First-principles data

Calculations on cubic FeRh7 in Fm-3m with r2SCAN meta-GGA yield a spectral reflectance R(λ) at 450 nm of 76 %, a spectral reflectance R(λ) at 550 nm of 80 %, a spectral reflectance R(λ) at 633 nm of 80 % and a spectral reflectance R(λ) at 650 nm of 80 %.

With r2SCAN meta-GGA, we obtain for cubic ScZrIrPt in F-43m a spectral reflectance R(λ) at 450 nm of 26 %, a spectral reflectance R(λ) at 550 nm of 37 %, a spectral reflectance R(λ) at 633 nm of 66 % and a spectral reflectance R(λ) at 650 nm of 69 %.

Calculations on orthorhombic PdZn2Al6 in Immm with r2SCAN meta-GGA yield a spectral reflectance R(λ) at 450 nm of 70 %, a spectral reflectance R(λ) at 550 nm of 54 %, a spectral reflectance R(λ) at 633 nm of 43 % and a spectral reflectance R(λ) at 650 nm of 42 %.

With r²SCAN+rVV10, we obtain for trigonal Ni2PdTe6 in P-31m a spectral reflectance R(λ) at 450 nm of 63 %, a spectral reflectance R(λ) at 550 nm of 71 %, a spectral reflectance R(λ) at 633 nm of 70 % and a spectral reflectance R(λ) at 650 nm of 70 %.

With r2SCAN meta-GGA, we obtain for cubic EuPt4Ag in F-43m a spectral reflectance R(λ) at 450 nm of 52 %, a spectral reflectance R(λ) at 550 nm of 55 %, a spectral reflectance R(λ) at 633 nm of 64 % and a spectral reflectance R(λ) at 650 nm of 65 %.

Calculations on Ag4Au3Ga in Immm with r2SCAN meta-GGA yield a spectral reflectance R(λ) at 450 nm of 65 %, a spectral reflectance R(λ) at 550 nm of 86 %, a spectral reflectance R(λ) at 633 nm of 88 % and a spectral reflectance R(λ) at 650 nm of 89 %.

With r2SCAN meta-GGA, we obtain for YSc2Mg in P4mm a spectral reflectance R(λ) at 450 nm of 50 %, a spectral reflectance R(λ) at 550 nm of 54 %, a spectral reflectance R(λ) at 633 nm of 51 % and a spectral reflectance R(λ) at 650 nm of 50 %.

With r2SCAN meta-GGA, we obtain for monoclinic Ag2Te a spectral reflectance R(λ) at 450 nm of 45 %, a spectral reflectance R(λ) at 550 nm of 42 %, a spectral reflectance R(λ) at 633 nm of 42 % and a spectral reflectance R(λ) at 650 nm of 43 %.

Calculations on trigonal BaLaCu2Sb2 in P-3m1 with r²SCAN+rVV10 yield a spectral reflectance R(λ) at 450 nm of 37 %, a spectral reflectance R(λ) at 550 nm of 45 %, a spectral reflectance R(λ) at 633 nm of 52 % and a spectral reflectance R(λ) at 650 nm of 52 %.

Calculations on tetragonal HfZrSb in P4/nmm with r2SCAN meta-GGA yield a spectral reflectance R(λ) at 450 nm of 51 %, a spectral reflectance R(λ) at 550 nm of 51 %, a spectral reflectance R(λ) at 633 nm of 52 % and a spectral reflectance R(λ) at 650 nm of 51 %.

Calculations on cubic Mg2CuAu in Fm-3m with r2SCAN meta-GGA yield a spectral reflectance R(λ) at 450 nm of 83 %, a spectral reflectance R(λ) at 550 nm of 84 %, a spectral reflectance R(λ) at 633 nm of 76 % and a spectral reflectance R(λ) at 650 nm of 74 %.

With r2SCAN meta-GGA, we obtain for tetragonal ScPd5P in P4/mmm a spectral reflectance R(λ) at 450 nm of 53 %, a spectral reflectance R(λ) at 550 nm of 63 %, a spectral reflectance R(λ) at 633 nm of 61 % and a spectral reflectance R(λ) at 650 nm of 60 %.

With r2SCAN meta-GGA, we obtain for monoclinic Mg2Au5 in C2/c a spectral reflectance R(λ) at 450 nm of 66 %, a spectral reflectance R(λ) at 550 nm of 79 %, a spectral reflectance R(λ) at 633 nm of 82 % and a spectral reflectance R(λ) at 650 nm of 82 %.

Calculations on Ca12Pd6Bi in Im-3 with r2SCAN meta-GGA yield a spectral reflectance R(λ) at 450 nm of 48 %, a spectral reflectance R(λ) at 550 nm of 49 %, a spectral reflectance R(λ) at 633 nm of 42 % and a spectral reflectance R(λ) at 650 nm of 43 %.

With r2SCAN meta-GGA, we obtain for Y2NiRh in Amm2 a spectral reflectance R(λ) at 450 nm of 55 %, a spectral reflectance R(λ) at 550 nm of 58 %, a spectral reflectance R(λ) at 633 nm of 61 % and a spectral reflectance R(λ) at 650 nm of 61 %.

Calculations on tetragonal La2Ni3GaSn4 in P-4m2 with r2SCAN meta-GGA yield a spectral reflectance R(λ) at 450 nm of 46 %, a spectral reflectance R(λ) at 550 nm of 48 %, a spectral reflectance R(λ) at 633 nm of 49 % and a spectral reflectance R(λ) at 650 nm of 49 %.

With r2SCAN meta-GGA, we obtain for tetragonal Sr2YAu2 in P4/mbm a spectral reflectance R(λ) at 450 nm of 63 %, a spectral reflectance R(λ) at 550 nm of 60 %, a spectral reflectance R(λ) at 633 nm of 65 % and a spectral reflectance R(λ) at 650 nm of 67 %.

With r2SCAN meta-GGA, we obtain for hexagonal AgAu3Zn5 in P6_3/mcm a spectral reflectance R(λ) at 450 nm of 75 %, a spectral reflectance R(λ) at 550 nm of 78 %, a spectral reflectance R(λ) at 633 nm of 80 % and a spectral reflectance R(λ) at 650 nm of 80 %.

With r2SCAN meta-GGA, we obtain for tetragonal HfPt7Ge2 in I4/mmm a spectral reflectance R(λ) at 450 nm of 59 %, a spectral reflectance R(λ) at 550 nm of 58 %, a spectral reflectance R(λ) at 633 nm of 55 % and a spectral reflectance R(λ) at 650 nm of 53 %.

With r²SCAN+rVV10, we obtain for GeIrSe4 in C2/m a spectral reflectance R(λ) at 450 nm of 37 %, a spectral reflectance R(λ) at 550 nm of 37 %, a spectral reflectance R(λ) at 633 nm of 36 % and a spectral reflectance R(λ) at 650 nm of 36 %.

Calculations on monoclinic Sc4AsTe2Se in P2/m with r2SCAN meta-GGA yield a spectral reflectance R(λ) at 450 nm of 26 %, a spectral reflectance R(λ) at 550 nm of 27 %, a spectral reflectance R(λ) at 633 nm of 30 % and a spectral reflectance R(λ) at 650 nm of 30 %.

Calculations on tetragonal Hf2CrAl in P4/mmm with r2SCAN meta-GGA yield a spectral reflectance R(λ) at 450 nm of 58 %, a spectral reflectance R(λ) at 550 nm of 53 %, a spectral reflectance R(λ) at 633 nm of 52 % and a spectral reflectance R(λ) at 650 nm of 52 %.

Calculations on Sr3In4Al2 in C2/m with r2SCAN meta-GGA yield a spectral reflectance R(λ) at 450 nm of 57 %, a spectral reflectance R(λ) at 550 nm of 60 %, a spectral reflectance R(λ) at 633 nm of 58 % and a spectral reflectance R(λ) at 650 nm of 57 %.

With r2SCAN meta-GGA, we obtain for CaRhN in P4/mmm a spectral reflectance R(λ) at 450 nm of 55 %, a spectral reflectance R(λ) at 550 nm of 64 %, a spectral reflectance R(λ) at 633 nm of 63 % and a spectral reflectance R(λ) at 650 nm of 62 %.

With r2SCAN meta-GGA, we obtain for YCu2In5 in Immm a spectral reflectance R(λ) at 450 nm of 68 %, a spectral reflectance R(λ) at 550 nm of 72 %, a spectral reflectance R(λ) at 633 nm of 71 % and a spectral reflectance R(λ) at 650 nm of 70 %.